Within r2SCAN+rVV10, NaAlTe$_{2}$ (space group Pna2$_{1}$) is found to have an average volume per atom of 31.5 A^3/atom.